Simulation summary

According to MACE-MPA-0 (machine-learned potential), BeCdSn2Sb3As (Cm, #8) has a cell volume of 481.7 Å³ and a number of atoms in the cell of 16.
According to r²SCAN, Sr3FeRhO6 (R-3c, #167) has a conventional cell volume (hexagonal axes) of 874.5 Å³ and a number of atoms in the cell of 66.
At the r²SCAN level, PtGaAl (R-3m) shows a unit cell volume (hexagonal axes, Z = 6) of 310.5 Å³ and a volume per atom of 17.25 Å³.
At the revPBE level, Ba4TeS3 (Pm-3m, #221) shows a unit cell volume of 299.3 Å³, a number of formula units Z of 1 and a volume per atom of 37.41 Å³.
According to optB86b-vdW, Rb2Hg7 (P-3m1, #164) has a volume of the unit cell (Z = 1) of 278.0 Å³.
According to HSE06+D3, PdTe2Br6 (P-1, #2) (remark: doubtful: it relaxed to a cell whose proportions differ from the given one's by over 8%) has a cell volume (Z = 1) of 321.8 Å³.
At the PET-MAD-S 1.6 (machine-learned potential) level, B2 ZrRu (Pm-3m) shows a unit cell volume (2 atoms) of 34.98 Å³ and a volume per atom of 17.49 Å³.
At the PET-OMAD-S (machine-learned potential) level, W5NbRh2 (P-4m2) shows a unit-cell volume of 123.5 Å³ and a number of formula units Z of 1.
According to r2SCAN+rVV10, Na3AuO (Pm-3m) has a conventional cell volume of 91.85 Å³, a number of atoms in the cell of 5 and a volume per atom of 18.37 Å³.
According to vdW-DF2, Ta8AlGaGe2 (P422) has a unit cell volume of 215.6 Å³ and a number of atoms in the cell of 12.
According to GFN1-xTB (tight binding), GeSi5 (P3m1, #156) has a unit cell volume (Z = 2) of 268.0 Å³ and a volume per atom of 22.34 Å³.
At the PBEsol level, Sn2SiGe2 (R3m, #160) shows a unit cell volume (hexagonal axes) of 803.2 Å³, a number of formula units Z of 6 and a volume per atom of 26.77 Å³.
At the PET-MAD-S 1.6+D3(BJ) (machine-learned potential) level, Bi4Se3Te3 (Cm, #8) shows a unit-cell volume of 631.9 Å³ and a number of atoms in the cell of 20.
According to r2SCAN+rVV10, Cs2MgHg2Te4 (I222, #23) has a conventional cell volume of 1354 Å³ and a number of formula units Z of 4.
According to r²SCAN, MoO3 (P21212, #18) has a unit cell volume (Z = 20) of 1146 Å³.
According to r2SCAN+rVV10, In2CO (R-3m, #166) has a unit cell volume (hexagonal axes, Z = 6) of 351.2 Å³.
According to PBE+D3, wurtzite CdTe has a unit cell volume (4 atoms) of 140.3 Å³.
At the PBEsol level, LiGaAsCl (I212121, #24) shows a volume of the conventional unit cell (16 atoms) of 354.7 Å³.
According to r²SCAN, Ta3WB4 (Amm2, #38) has a unit cell volume of 175.7 Å³ and a number of atoms in the cell of 16.
According to rigid-ion Morse (force field), orthorhombic perovskite BaTiO3 (remark: doubtful) has a cell volume V (10 atoms) of 128.2 Å³.
According to vdW-DF-cx, HfTeH2 (R3m, #160) has a cell volume V (hexagonal axes) of 163.5 Å³, a number of formula units Z of 3 and a volume per atom of 13.62 Å³.
At the rev-vdW-DF2 level, Hg4ZnSe2Te3 (R3m) shows a cell volume (hexagonal axes) of 988.5 Å³ and a number of atoms in the cell of 30.
At the r2SCAN+D3(BJ) level, Mg2CdZnS4 (I-42m) shows a conventional cell volume of 354.0 Å³ and a number of formula units Z of 2.
According to r²SCAN, ScVAl4 (F-43m, #216) has a cell volume (24 atoms) of 395.8 Å³ and a volume per atom of 16.49 Å³.